Computed values

Task: estimate the HSE06+SOC result for Al0.3125Ga0.6875N/Al0.9375Ga0.0625N on GaN(0001).
Answer: conduction band lineup (Al0.9375Ga0.0625N measured from Al0.3125Ga0.6875N) 0.887 eV, computed band gap of Al0.3125Ga0.6875N 3.795 eV and computed band gap of Al0.9375Ga0.0625N 4.930 eV

Task: estimate the r2SCAN+rVV10 result for Sr2SnSe2S2 (space group P21/m).
Answer: dE_g/dP -10.5 meV/GPa, computed dE_g/d ln V 0.37 eV, computed slope of the minimum direct gap vs. ln(V/V0) 0.37 eV and K 35.3 GPa

Task: estimate the DFT-r2SCAN result for TiWMoMn (space group F-43m).
Answer: 3d-projected local density of states at the Fermi level per eV per titanium atom 0.48, 5d-projected local density of states at the Fermi level per eV per tungsten atom 0.23, 4d-projected local density of states at the Fermi level per eV per molybdenum atom 0.34 and 3d-projected local density of states at the Fermi level per eV per manganese atom 0.69

Task: estimate the DFT-r2SCAN result for ThPtGa (space group P-62m).
Answer: Drude plasma energy 2.9 eV, Fermi-surface rms of the electron group velocity 0.41 ×10⁶ m/s, spin-summed Fermi-level DOS 0.39 per eV per atom, electron–phonon mass-enhancement parameter λ 0.34, electron-phonon coupling parameter for transport 0.35 and phonon energy ħω where cumulative λtr(ω) reaches λtr/2 10 meV

Q: What does DFT-r2SCAN give for Hf4PtSi5 (space group C2/m)?
A: The ΔEf is -0.75 eV per atom.

Task: estimate the DFT-PBEsol result for Ag_Zn in Be3ZnSe4 (space group P-43m) (1 in 8) (remark: doubtful).
Answer: total spin magnetic moment of the cell 0.209 μB and largest on-site spin moment 0.029 μB

Task: estimate the DFT-r2SCAN result for Ti3V2Ge3 (space group P63/mcm).
Answer: average volume per atom 15.1 A^3/atom

Q: What does DFT-HSE06 give for diindium trioxide (space group Cmc21) (-1.5% biaxial strain in the (001) plane) (remark: doubtful)?
A: The directionally averaged hole effective mass (harmonic mean) is 2.549 m_0.

Task: estimate the DFT-PBEsol result for NaAlZr6N8 (space group P3m1).
Answer: G 108 GPa and elastic modulus 272 GPa

Q: What does r2SCAN+rVV10 with HSE06 band edges give for Se_i in orthorhombic dibismuth triselenide (in the growth that favours it most) (remark: further charges may be stable)?
A: The defect formation energy at the valence band maximum (q = -2) is 3.62 eV.

Q: What does r2SCAN+U shifted to the HSE06 gap give for brownmillerite Sr2Mn2O5 (space group Ima2)?
A: The computed excess of the optical onset over the energy gap is 0.11 eV, the optical absorption coefficient for vertical transitions at a wavelength of 589 nm is 0.00 per μm and the ideal solar cell efficiency η (thickness L = 0.5 μm, direct absorption) is 18.0 %.

Task: estimate the DFT-r2SCAN result for AgVWO6 (space group P-31c).
Answer: Vzz(Ag) 0.87 ×10²¹ V/m², (Vxx − Vyy)/Vzz at the Ag site 0.00, Vzz(V) -0.67 ×10²¹ V/m², (Vxx − Vyy)/Vzz at the V site 0.00, absolute value of the nuclear quadrupole coupling constant of vanadium 0.846 MHz and highest zero-field quadrupole resonance frequency of the V nuclei 0.181 MHz

Q: What does DFT-r2SCAN give for Sc4NS3 (space group Cmmm)?
A: The average volume per atom is 16.1 A^3/atom.

Q: What does r2SCAN+U give for NiCoScF7 (space group P21/c)?
A: The decomposition energy (negative if stable) is 19 meV/atom.

Q: What does DFT-HSE06 give for lithium hexafluorohafnate (space group P-31m)?
A: The electronic part of the relative permittivity (εel) is 2.16, the n is 1.47, the optical anisotropy Δn is 0.006, the optical reflectivity at photon energies below Eg is 0.036 and the clamped-ion polarisability is 6.52 Å³ per formula unit.

Q: What does DFT-HSE06 give for LiCd2IO6 (space group R-3)?
A: The computed Eg is 3.36 eV.

Q: What does DFT-r2SCAN give for normal spinel magnesium orthostannate (space group Fd-3m)?
A: The mean onsite force constant of the magnesium atoms is 183 N/m, the mean onsite force constant of the tin atoms is 461 N/m and the mean onsite force constant of the oxygen atoms is 223 N/m.

Task: estimate the DFT-r2SCAN result for Nb5Fe4Si4 (space group I4/m).
Answer: n(Nb 4d) per atom summed over filled states 4.4, EF-referenced center of mass of the occupied Nb 4d partial DOS -2.43 eV, n(Fe 3d) per atom summed over filled states 6.7, EF-referenced center of mass of the occupied Fe 3d partial DOS -2.81 eV, n(Si 3p) per atom summed over filled states 3.0 and EF-referenced center of mass of the occupied Si 3p partial DOS -3.78 eV

Task: estimate the r2SCAN+rVV10 result for BaCu2SnSe4 (space group Ama2).
Answer: specific isochoric heat capacity cv at T = 298 K 0.275 kJ/(kg K)

Q: What does DFT-r2SCAN give for Ba2AgSn7 (space group P-4m2)?
A: The lightness (L*) is 82, the a* is 1, the b* coordinate in CIELAB colour space is 1 and the chroma (C*ab) is 2.

Task: estimate the DFT-HSE06 result for Rb3TlZn2F8 (space group P-3m1).
Answer: computed Eg 5.22 eV

Q: What does r2SCAN shifted to the HSE06 gap give for magnesium boronitride (space group P4/mmm)?
A: The refractive index extrapolated to infinite wavelength is 2.11, the electronic part of the relative permittivity (εel) is 4.44, the index of refraction at 589 nm is 2.19, the zero-frequency electronic birefringence Δn(0) is 0.259, the 589 nm birefringence is 0.317 and the photon energy at which the direct absorption coefficient reaches 1 μm⁻¹ is 1.55 eV.

Q: What does DFT-r2SCAN give for Ca4ZrNb3N8 (space group R-3m)?
A: The mean atoms-in-molecules (AIM) basin volume for Ca is 11.3 Å^3, the mean atoms-in-molecules (AIM) basin volume for Zr is 10.8 Å^3, the mean atoms-in-molecules (AIM) basin volume for Nb is 10.9 Å^3 and the mean atoms-in-molecules (AIM) basin volume for N is 13.6 Å^3.

Q: What does DFT-r2SCAN give for Y2ZrZn (space group P4/mmm)?
A: The ε1 at 633 nm is -1.5 and the imaginary permittivity ε″ at 633 nm is 15.

Task: estimate the DFT-r2SCAN result for BaZn2(PO4)2 (space group P21/c).
Answer: one-dimensional rms displacement of Ba atoms at 0 K 0.040 Å, one-dimensional rms displacement of Zn atoms at 0 K 0.045 Å, one-dimensional rms displacement of P atoms at 0 K 0.043 Å and one-dimensional rms displacement of O atoms at 0 K 0.063 Å

Task: estimate the DFT-r2SCAN result for Zr2Pt3 (space group Cmcm).
Answer: 4d-projected local density of states at the Fermi level per eV per zirconium atom 0.61 and 5d-projected local density of states at the Fermi level per eV per platinum atom 0.18

Q: What does r2SCAN+rVV10 with HSE06 band edges give for Na_Sr in strontium selenite (space group P21/c) (remark: further charges may be stable)?
A: The ε(0/-1) − Ev is 1.01 eV and the Ec − ε(0/-1) is 4.87 eV.

Task: estimate the DFT-r2SCAN result for Tb3WO6(BO3) (space group P63) (remark: 4f levels left out).
Answer: dE_g/dP 5.7 meV/GPa, computed dE_g/d ln V -0.80 eV, computed slope of the minimum direct gap vs. ln(V/V0) -0.66 eV and K 140 GPa

Q: What does DFT-r2SCAN give for Sr2Pt4InGa3 (space group P-4m2)?
A: The electronic density of states at the Fermi level N(EF) is 0.44 per eV per atom.

Q: What does DFT-HSE06 give for Sb_Nb in Nb28.57O71.43 glass (mean over sites) (remark: this method failed its lab check; a learned potential made the glass)?
A: The ε(0/-1) − Ev is 3.96 eV, the Ec − ε(0/-1) is 0.35 eV, the ε(-1/-2) − Ev is 2.39 eV, the Ec − ε(-1/-2) is 1.92 eV, the ε(0/-2) − Ev is 3.17 eV and the Ec − ε(0/-2) is 1.14 eV.

Task: estimate the DFT-r2SCAN result for L21 Ni2FeAl.
Answer: saturation magnetic polarisation Js 0.94 T and spin polarization at the Fermi level -63 %

Task: estimate the DFT-r2SCAN result for Cd2SnGeSb4 (space group Ama2).
Answer: mean density of states in a window of roughly ±0.4 eV centred on EF 0.232 states/eV per atom